First-principles data

* MnTe₂Ti₆ (P6̄2m): r²SCAN interband ε2 (0.5 eV) 53, interband ε2 (0.75 eV) 50, interband ε2 (1 eV) 39, interband ε2 (1.25 eV) 39, interband ε2 (1.5 eV) 31, interband ε2 (2 eV) 21
* LiO(112̄0) on top of tetragonal ZrO₂(100), lattice match 2: r²SCAN+rVV10 with HSE06 band edges valence offset (film less substrate) 0.128 eV, conduction offset (film less substrate) -1.20 eV